Computed values

LiGaSTe [P3m1]; SevenNet-l3i5 (machine-learned potential); unit cell volume: 84.24 Å³; number of formula units Z: 1
Hf2Mn3Ru [R-3m]; PBEsol; unit cell volume (hexagonal axes, Z = 3): 254.8 Å³
GeSi [Fm-3m]; LDA; unit cell volume: 136.1 Å³; number of atoms in the cell: 8
KNa2BaH5 [C2]; r2SCAN; unit cell volume: 658.4 Å³; number of atoms in the cell: 36
chalcopyrite AgAlS2; N12; unit cell volume: 329.5 Å³; number of formula units Z: 4
W2MoN3 [P-6m2]; WC; unit cell volume (6 atoms): 60.94 Å³
Ti2NbC3 [Pnma]; r2SCAN; unit cell volume: 252.7 Å³; number of formula units Z: 4
CaNi3Al2 [P6/mmm]; r2SCAN+rVV10; unit cell volume: 265.1 Å³; number of formula units Z: 3
Al4P3As [P-4m2]; AM05; unit cell volume: 170.7 Å³; number of atoms in the cell: 8
Fe2AlGe [Fm-3m]; r2SCAN; unit cell volume: 187.4 Å³; number of atoms in the cell: 16
Mg2SiGeO6 [Cm]; PBE; unit cell volume (20 atoms): 199.2 Å³
CuInS2 [Aem2]; PBEsol (remark: doubtful: it relaxed to a cell whose proportions differ from the given one's by over 8%); unit cell volume: 666.4 Å³; number of atoms in the cell: 32
YPb [Cmcm]; mBEEF; unit cell volume (8 atoms): 231.1 Å³; volume per atom: 28.89 Å³
KBiCrO3 [Imm2]; PBEsol; unit cell volume (12 atoms): 176.0 Å³; volume per atom: 14.66 Å³
Sc3InSe6 [R3]; r2SCAN; unit cell volume (hexagonal axes, Z = 3): 742.5 Å³
NdNiSn [Pnma]; r2SCAN; unit cell volume: 260.2 Å³; number of formula units Z: 4
CsKAgSb [Ama2]; LDA; unit cell volume: 567.3 Å³; number of formula units Z: 4; volume per atom: 35.46 Å³
BaCuPS4 [I-4]; PET-OMat-S (machine-learned potential); unit cell volume (Z = 2): 376.3 Å³
Na5NCl2 [R-3m]; PET-MAD-S 1.6 (machine-learned potential); unit cell volume (hexagonal axes): 499.2 Å³; number of formula units Z: 3
InGaB2As4 [Amm2]; HISS; unit cell volume: 300.8 Å³; number of atoms in the cell: 16
VFe3O6 [R3]; PBEsol (remark: not the ground state); unit cell volume (hexagonal axes, 30 atoms): 294.9 Å³
Sr2HfZrO6 [P4/mmm]; MACE-MPA-0+D3(BJ) (machine-learned potential); unit cell volume: 142.6 Å³; number of formula units Z: 1
Al4SnSiTe2 [I-4]; WC; unit cell volume: 448.2 Å³; number of formula units Z: 2
NiNpCl6 [P-31m]; r2SCAN+U+rVV10; unit cell volume (Z = 1): 213.4 Å³
WRu4Ga3 [R-3m]; r2SCAN; unit cell volume (hexagonal axes, 24 atoms): 332.4 Å³
HfZrSi2O8 [I-4]; PET-OMat-S (machine-learned potential); unit cell volume (24 atoms): 239.3 Å³; volume per atom: 9.973 Å³
CaSc2Au3 [P4/mmm]; HSE06; unit cell volume (6 atoms): 125.6 Å³
CsLi2BiBr6 [R-3]; r2SCAN; unit cell volume (hexagonal axes, Z = 3): 1120 Å³; volume per atom: 37.34 Å³
Ta5Fe4P4 [I4/m]; PBE; unit cell volume (Z = 2): 344.5 Å³
Pd3Pt2Fe3 [R-3m]; r2SCAN (remark: not the ground state); unit cell volume (hexagonal axes): 343.8 Å³; number of atoms in the cell: 24; volume per atom: 14.33 Å³
In5NP2As2 [R3m]; r2SCAN; unit cell volume (hexagonal axes, 30 atoms): 739.9 Å³; volume per atom: 24.66 Å³
Ag8IrV7F48 [P-1]; r2SCAN; unit cell volume (Z = 1): 894.7 Å³